Calculated properties

ordered YGa0.75Al0.25 (Pmm2, orthorhombic); DFT-r2SCAN; DOS at the Fermi level 0.56 per eV per atom
CaCrCuAs2 (I-4m2, tetragonal); DFT-r2SCAN; DOS at the Fermi level 0.41 per eV per atom
WMnPt4 (P4/mmm, tetragonal); DFT-r2SCAN; DOS at the Fermi level 0.50 per eV per atom
FeCo2 (P-3m1, trigonal); DFT-r2SCAN; DOS at the Fermi level 0.82 per eV per atom
Ti4Fe7Ge6 (Im-3m, cubic); DFT-r2SCAN; DOS at the Fermi level 0.53 per eV per atom
Y2Pd6Sb3 (P-62m); DFT-r2SCAN; DOS at the Fermi level 0.41 per eV per atom
Y3SiN (Cmcm, orthorhombic); DFT-r2SCAN; DOS at the Fermi level 0.52 per eV per atom
rutile NbO2 (P42/mnm); DFT-r2SCAN; DOS at the Fermi level 0.48 per eV per atom
Mg2Cu5Zn5 (Pmmm, orthorhombic); DFT-r2SCAN; DOS at the Fermi level 0.34 per eV per atom
Y2MgNi4Sn3 (P-4m2, tetragonal); DFT-r2SCAN; DOS at the Fermi level 0.63 per eV per atom
BaSrPdGa (R3m); r2SCAN+rVV10; DOS at the Fermi level 0.87 per eV per atom
Ti5In (Cmmm, orthorhombic); DFT-r2SCAN; DOS at the Fermi level 0.78 per eV per atom
Zr4CoAu (P4/mcc, tetragonal); DFT-r2SCAN; DOS at the Fermi level 0.97 per eV per atom
YCuO3 (P63cm); DFT-r2SCAN; DOS at the Fermi level 0.15 per eV per atom
Hf5VFe4 (P4/mmm, tetragonal); DFT-r2SCAN; DOS at the Fermi level 0.33 per eV per atom
VNiGe (Pnma, orthorhombic); DFT-r2SCAN; DOS at the Fermi level 0.15 per eV per atom
La2MgAu4Al3 (P-4m2, tetragonal); DFT-r2SCAN; DOS at the Fermi level 0.65 per eV per atom
LuCuIn (P-62m, hexagonal); DFT-r2SCAN; DOS at the Fermi level 0.32 per eV per atom
Cs4LiMn3Br12 (Im-3m, cubic); r2SCAN+U+rVV10; DOS at the Fermi level 0.24 per eV per atom
Cu14ZnSi (Amm2, orthorhombic); DFT-r2SCAN; DOS at the Fermi level 0.31 per eV per atom
B2 LiPd; DFT-r2SCAN; DOS at the Fermi level 0.28 per eV per atom
CaFeSn3 (I4mm); DFT-r2SCAN; DOS at the Fermi level 0.51 per eV per atom
Ru2Zn3Sn2 (Pnma, orthorhombic); DFT-r2SCAN; DOS at the Fermi level 0.26 per eV per atom
Ca3Sn (P63/mmc); DFT-r2SCAN; DOS at the Fermi level 0.28 per eV per atom